K3NdV2O8 in P21/m by r²SCAN (remark: elastically unstable) => 46 component of the elastic stiffness tensor in Voigt notation -3.5 GPa
Fe8 Mg1 Nb3 in #160 by r²SCAN => 11 component of the elastic stiffness tensor in Voigt notation 274 GPa, 12 component of the elastic stiffness tensor in Voigt notation 89.5 GPa, 13 component of the elastic stiffness tensor in Voigt notation 78.5 GPa, 33 component of the elastic stiffness tensor in Voigt notation 289 GPa, 44 component of the elastic stiffness tensor in Voigt notation 87.3 GPa, 14 component of the elastic stiffness tensor in Voigt notation -16.3 GPa
Ba1 Cu1 La1 O6 Ru1 in #1 by r²SCAN => 24 component of the elastic stiffness tensor in Voigt notation 13.4 GPa, 25 component of the elastic stiffness tensor in Voigt notation 1.0 GPa, 26 component of the elastic stiffness tensor in Voigt notation -7.3 GPa, 34 component of the elastic stiffness tensor in Voigt notation 4.9 GPa, 35 component of the elastic stiffness tensor in Voigt notation -3.8 GPa, 36 component of the elastic stiffness tensor in Voigt notation -0.5 GPa
Co2 Sn2 Zr1 in #59 by r²SCAN => 11 component of the elastic stiffness tensor in Voigt notation 212 GPa, 12 component of the elastic stiffness tensor in Voigt notation 85.1 GPa, 13 component of the elastic stiffness tensor in Voigt notation 91.9 GPa, 22 component of the elastic stiffness tensor in Voigt notation 225 GPa, 23 component of the elastic stiffness tensor in Voigt notation 68.2 GPa, 33 component of the elastic stiffness tensor in Voigt notation 202 GPa